Bi2Hg3S2Cl8 in C2/m, at 300 kelvin by r²SCAN+rVV10 → lattice thermal conductivity within one 100 nm grain (a) 0.80 W/(m K), lattice thermal conductivity within one 100 nm grain (b) 0.72 W/(m K), lattice thermal conductivity within one 100 nm grain (c) 0.58 W/(m K)